compound & space group & functional & log moment slope with log volume & hydrostatic bulk modulus [GPa] \\
\hline
Cu3 Ni4 O12 Y1 & Im$\bar{3}$ & r²SCAN+U & 1.60 & 208 \\
Cr5 Ga2 V1 & P$\bar{4}$m2 & r2SCAN meta-GGA & 13.8 & 200 \\
NiCu3 & Cmmm & r2SCAN meta-GGA & 3.62 & 173 \\
As2 Ba1 Cu1 Mn1 & I$\bar{4}$m2 & r2SCAN meta-GGA & 0.29 & 57.2 \\